Calculated properties

* BaPdIn$_{2}$Sn (I4mm): r²SCAN Ba 5d PDOS at E$_{F}$ (states/eV/Ba atom) 0.41, Pd 4d PDOS at E$_{F}$ (states/eV/Pd atom) 0.20, In 5s PDOS at E$_{F}$ (states/eV/In atom) 0.096, In 5p PDOS at E$_{F}$ (states/eV/In atom) 0.33, Sn 5s PDOS at E$_{F}$ (states/eV/Sn atom) 0.027, Sn 5p PDOS at E$_{F}$ (states/eV/Sn atom) 0.41
* ordered GaTe$_{0.5}$S$_{0.5}$ (P$\bar{6}$m2), P3m1-type order, 0% pairs of dissimilar atoms: LDA (remark: doubtful: it includes the strain energy of another functional's geometry) total energy with respect to the P63mc-ordered phase -0.401 meV per atom
* SrPdSn$_{2}$ (Cmcm): r²SCAN minimum Pd–Sn interatomic distance 2.64 angstrom, minimum Sr–Sn interatomic distance 3.52 angstrom
* příbramite (copper antimony diselenide): r2SCAN+rVV10 abs(C$_{Q}$) for Sb 268 MHz, highest pure quadrupole resonance frequency of antimony 80.0 MHz